Computed values

TaMoPt<sub>2</sub> [No. 25] was studied in r2SCAN meta-GGA, where its shear modulus μ equals 147 GPa, its elastic modulus equals 375 GPa, its Poisson's ratio (μ) equals 0.28, its D<sub>calc</sub> equals 17.7 g/cm3, its bulk modulus equals 280 GPa and its A<sub>U</sub> equals 0.15.

Within r²SCAN+U, Ra2U2O7 [Imma] is found to have a compression modulus of 111 GPa.

an orthorhombic InGaN<sub>2</sub>(100) [wurtzite (11-20)]/hexagonal ZnO(11-20) junction, coincidence cell 2 was studied in r²SCAN+rVV10 with HSE06 band edges, where its valence band discontinuity ΔE<sub>v</sub> (positive if higher in InGaN<sub>2</sub>) equals 1.01 eV and its conduction band discontinuity ΔE<sub>c</sub> (positive if higher in InGaN<sub>2</sub>) equals 0.0812 eV.

Within HSE06 hybrid DFT, V<sub>Ga</sub>-mediated Sn<sub>Ga</sub> diffusion in GaAs (q=-2) (remark: this method missed its lab check) is found to have an E<sub>m</sub> (3D) of 2.19 eV.